Simulation summary

* GaIrNiBa in R3m, No. 160: r²SCAN volume-normalised absorption cross-section of a small spherical particle in water over 400–700 nm 20 μm²/μm³, volume-normalised absorption cross-section of a small spherical particle in water over 700–1350 nm 4.5 μm²/μm³
* Sn2Al3AuSc3 in P-62m, No. 189: r²SCAN unscreened free-electron (Drude) plasma energy 3.57 eV, smallest eigenvalue of the unscreened plasma frequency tensor 2.69 eV, lowest bulk plasmon energy 14.63 eV, αs (opaque sample) 46 %, VLT (10 nm film) 25 %, width of the hyperbolic region 0.00 eV
* Ga0.6Sr0.4O1.3/GaN stack: r²SCAN (remark: a learned potential made the glass) dielectric film density 4.605 g/cm3, electronic dielectric constant of the gate insulator 3.148
* Al2Si2O9H4 in Cc, No. 9: r²SCAN+rVV10 calculated electronic band gap of a single layer 5.11 eV, calculated monolayer direct band gap 5.21 eV
* WLuO4Cl (001) in P-1, No. 2, O termination above W: r²SCAN directionally averaged tensile surface stress 0.8 N/m
* Cu2YAl in Fm-3m, No. 225: r²SCAN lowest optical-branch frequency at the BZ center (negative for an imaginary mode) 109.2 1/cm
* a-As44Se33Ge16P7: r²SCAN+rVV10 (remark: a learned potential made the glass; this method failed its lab check; its conductivities tend to be low) vibrational thermal conductivity at 100 K in the Allen–Feldman model 0.146 W m-1 K-1, vibrational thermal conductivity at 150 K in the Allen–Feldman model 0.156 W m-1 K-1, vibrational thermal conductivity at 200 K in the Allen–Feldman model 0.160 W m-1 K-1, vibrational thermal conductivity at 250 K in the Allen–Feldman model 0.162 W m-1 K-1, vibrational thermal conductivity at 400 K in the Allen–Feldman model 0.164 W m-1 K-1, vibrational thermal conductivity at 500 K in the Allen–Feldman model 0.165 W m-1 K-1
* FeCoGe2O6 in C2/c, No. 15: r²SCAN+U 11 component of the elastic stiffness tensor in Voigt notation 223 GPa, 12 component of the elastic stiffness tensor in Voigt notation 93.6 GPa, 13 component of the elastic stiffness tensor in Voigt notation 91.6 GPa, 22 component of the elastic stiffness tensor in Voigt notation 197 GPa, 23 component of the elastic stiffness tensor in Voigt notation 108 GPa, 33 component of the elastic stiffness tensor in Voigt notation 251 GPa
* LaScMn2Si2C in Cm: r²SCAN La 5d PDOS per atom integrated over occupied states 2.3, La 4f PDOS per atom integrated over occupied states 0.2, normalized first moment of the occupied La 4f projected density of states about EF -2.04 eV, Sc 3d PDOS per atom integrated over occupied states 1.7, normalized first moment of the occupied Sc 3d projected density of states about EF -2.20 eV, Mn 3d PDOS per atom integrated over occupied states 5.7
* CmAs in Fm-3m, No. 225: r²SCAN+rVV10 Cm-6d N(EF) in states per eV per Cm atom 0.081, Cm-5f N(EF) in states per eV per Cm atom 0.010, As-4s N(EF) per eV per As atom 0.001, As-4p N(EF) per eV per As atom 0.069
* ordered Sc0.25Al0.75N in Pmn21, No. 31, temperature: 300: r²SCAN maximum directional lattice thermal conductivity at 300 K from the Boltzmann transport equation with r2SCAN 67.38 W m-1 K-1, isotope-pure κph at T = 300 K, averaged over directions (BTE, r2SCAN) 61.49 W m-1 K-1, four-phonon contribution to the total scattering rate of heat-carrying phonons at 300 K (BTE, r2SCAN) 3.0 %, phonon mean free path at 50% cumulative lattice thermal conductivity at 300 K (BTE, r2SCAN) 178.0 nm, κ_lat along the a axis at 300 K from the phonon Boltzmann equation in r2SCAN 63.80 W m-1 K-1, r2SCAN lattice thermal conductivity κL in the b direction at 300 K from the phonon Boltzmann equation 52.88 W m-1 K-1
* NiCuPt10 in Imm2, No. 44: optPBE-vdW mean density of states in a window of roughly ±0.4 eV centred on EF 1.697 states/eV per atom, highest spin magnetic moment among all atomic sites 0.000 Bohr magnetons
* I222 Ag2BaSnS4(001)/Ia-3 Sc2O3(100): r²SCAN+rVV10 ideal work of separation (W_sep) 1.04 J/m², minimum atom–atom distance between film and substrate 2.11 Å, interfacial dipole shift 1.28 eV
* a-B0.5Si0.5O1.38N0.24: r²SCAN+rVV10 (remark: a learned potential made the glass; the cells have voids) longitudinal sound velocity 5.58 km s⁻¹, transverse sound velocity vt 3.27 km s⁻¹
* SnInBa2O6 in Fm-3m, No. 225: r²SCAN imaginary part of the interband dielectric function at 3 eV 0.06, imaginary part of the interband dielectric function at 5 eV 0.77
* Li2Mg[B6O7(OH)6]2·2H2O in P-1, No. 2: r²SCAN+rVV10 effective electron mass at 10° to the [01−1] direction 0.53 mₑ, effective mass of conduction electrons along a direction inclined 11° to the reciprocal lattice vector a* 0.63 mₑ, effective electron mass at 3° to the [011] direction 0.65 mₑ